Computed values

TiNH (space group P4/nmm) by LDA → unit-cell volume 54.33 Å³, number of formula units Z 2
WHfC2 (space group R-3m) by LDA → unit-cell volume (hexagonal axes) 131.0 Å³, number of atoms in the cell 12
Al5As2Sb3 (space group R3m) by r2SCAN → unit-cell volume (hexagonal axes) 802.8 Å³, number of formula units Z 3, volume per atom 26.76 Å³
TlAg23S8F8 (space group P1) by r2SCAN → unit-cell volume (40 atoms) 724.8 Å³
Li2CO3 (space group C2) by r2SCAN → unit-cell volume 120.1 Å³, number of formula units Z 2
RbNa2AgS2 (space group Pnnm) by PBE0+SOC → unit-cell volume 350.3 Å³, number of formula units Z 2, volume per atom 29.19 Å³
Ca3CdTe2Br4 (space group R3m) by HSE06+D3 → unit-cell volume (hexagonal axes) 905.7 Å³, number of atoms in the cell 30
TaTiNb5Pd (space group Immm) by r2SCAN → unit-cell volume 277.2 Å³, number of atoms in the cell 16